At the r2SCAN level, CuPt-ordered Ga₂AsP (at 300 K) shows a cubic anharmonic force as a percentage of the harmonic force at classical thermal displacements of 15, a four-phonon share of heat-carrying phonon scattering in per cent of 8 and a coherences' conductivity κC as a percentage of total lattice thermal conductivity of 0.00. According to r2SCAN, Ti₆Nb₅Pt (Immm, No. 71) has an average Bader volume of Ti of 11.7 Å³, an average Bader volume of Nb of 21.4 Å³ and an average Bader volume of Pt of 26.0 Å³. According to r2SCAN, a (001)-oriented surface of α-BaAl₂Ge₂ has an adsorption energy of intact NH₃ (r²SCAN) of -0.68 eV. According to TM, a (010)-oriented surface of CuIn₂Se₃Cl (Cm, No. 8) (10.2 Å film) (remark: doubtful: it includes the strain energy of another functional's geometry) has a surface energy γ of 0.42 J/m^2. At the r²SCAN with hybrid band edges level, amorphous Ti0.7Nd0.3O1.85 on GaN (remark: a learned potential made the glass; this method failed a lab check: barrier for electrons; 4f levels left out) shows a conduction band offset (insulator relative to the semiconductor) of 0.89 eV. According to r2SCAN, La₂ScAl₃ (R3̄m, No. 166) has an absolute value of eQV_zz/h at the scandium nucleus of 7.48 MHz, a highest Sc NQR frequency of 1.60 MHz, an EFG Vzz (Al) of -2.59 ×10²¹ V/m², a η of the EFG at Al of 0.28, an absolute value of eQV_zz/h at the aluminum nucleus of 9.19 MHz and a highest Al NQR frequency of 2.71 MHz. According to r²SCAN+rVV10, amorphous Al50Si20Hf18La12 oxide (remark: a learned potential made the glass) has a specific mass of 4.87 g/cm^3. According to PBEsol, Cu₂CdGeTe₄ (I4̄2m, No. 121) has an enthalpy of formation of -0.13 eV/atom. According to r2SCAN, Sr₃Ca (C2/m, No. 12) has a total magnetic moment per atom of 0.00 Bohr magnetons per atom. At the r2SCAN level, La₈Ir₃PdAu₄ (R3̄m, No. 166) shows a real dielectric function ε1(633 nm) of -14 and an imaginary part of the dielectric function at 633 nm of 15. According to optB86b-vdW, LaBiOSe₂ (P4/nmm, No. 129) has a calculated minimum direct band gap of 0.71 eV. At the r²SCAN+rVV10 level, the CrSBr homobilayer shows a work of separation of 0.236 J/m^2, a tangential interface stiffness (Kt) of 22.9 GPa/nm and a vdW gap between facing atomic planes of 2.408 Å. At the PBEsol+DMFT level, Ta₂NiPtSi₂ (P4̄m2, No. 115) shows a largest local d moment surviving at long times in the paramagnet of 0.059 μB, a largest instantaneous d-shell magnetic moment of 1.038 μB and a mass enhancement factor of 1.031. According to r²SCAN+U, Rb2KPuF6 (C2/m) has an EFG Vzz (Rb) of -3.57 ×10²¹ V/m², a η of the EFG at Rb of 0.66, an absolute value of eQV_zz/h at the rubidium nucleus of 11.5 MHz, a highest Rb NQR frequency of 6.16 MHz, an EFG Vzz (K) of -1.04 ×10²¹ V/m² and a η of the EFG at K of 0.30. At the HSE06 level, double perovskite Ba₂ErSbO₆ shows a total magnetic moment per atom of 0.30 Bohr magnetons per atom. According to r2SCAN, RaUSi₂O₈ (Cmcm, No. 63) has a distance between the nearest silicon and oxygen atoms of 1.60 Å, a distance between the nearest uranium and oxygen atoms of 1.81 Å and a distance between the nearest radium and oxygen atoms of 2.97 Å. At the HSE06 level, FeB₂O₄ (P2₁/c, No. 14) shows a calculated minimum direct band gap of 4.10 eV. At the r2SCAN level, ScLiTe₂ (R3m, No. 160) shows an orientationally averaged effective hole mass (harmonic average) of 0.308 mₑ. According to r2SCAN, RbKCd₃O₄ (Cm, No. 8) has a conduction-band density-of-states effective mass of 0.26 mₑ, an effective density of states at the conduction band edge at room temperature of 3.3e+18 cm^-3, a splitting between the lowest and second-lowest conduction bands of 3.29 eV, an effective mass of holes of 4.3 mₑ, a valence band DOS mass of 7.6 mₑ and an effective density of states in the valence band at room temperature of 5.3e+20 cm^-3. According to r²SCAN+rVV10, a (112̄0)-oriented surface of Co₃PdNi₂ (P6̄m2, No. 187) (7.6 Å film) has a workfunction of 4.47 eV. According to r2SCAN, MnRh₂Pt₈ (C2/m, No. 12) has a calculated Eg^SOC of 0.00 eV. At the r2SCAN level, NaLi₂AgS₂ (Ibam, No. 72) shows a distance between the nearest silver and sulfur atoms of 2.38 Å, a distance between the nearest lithium and sulfur atoms of 2.47 Å and a distance between the nearest sodium and sulfur atoms of 2.78 Å. At the r2SCAN level, ScTi₅Ir₆ (Immm, No. 71) shows a worst-axis resistivity scaling figure of merit ρ0 × λ of 16.6 ×10⁻¹⁶ Ω m². At the HSE06 level, BiCu₂F₆ (C2/m, No. 12) shows a calculated band gap in one spin channel of 4.90 eV.